Simulation summary

1. Sc3MoO6 (R-3), (11-20) surface, ending in O over 2 Sc and, on the other side, ending in O over Sc: r2SCAN+U surface energy γ̄ (mean of top and bottom surfaces) 1.58 J/m², filled surface-state level above E_v 1.47 eV, unoccupied surface-state depth (E_c − E_ss) 0.72 eV, tensile surface stress averaged over both faces and all in-plane directions 0.8 N/m
2. (101) Ta4Fe4Si7 surface (I4/mmm), top layer Ta2Si2, then 2 Fe and, on the other side, top layer 2 Fe, then TaSi3: r2SCAN surface energy γ̄ (mean of top and bottom surfaces) 2.40 J/m², tensile surface stress averaged over both faces and all in-plane directions 1.9 N/m
3. (001) ScCo2RuC surface (P4/mmm), top layer Co2C, then ScRu and, on the other side, top layer ScRu, then Co2C: r2SCAN surface energy γ̄ (mean of top and bottom surfaces) 2.18 J/m², tensile surface stress averaged over both faces and all in-plane directions 2.6 N/m
4. (100) Ba8Bi4O17 surface (P1), top layer BaO, then Bi and, on the other side, top layer O, then BaO2: r2SCAN surface energy γ̄ (mean of top and bottom surfaces) 0.64 J/m², tensile surface stress averaged over both faces and all in-plane directions 0.5 N/m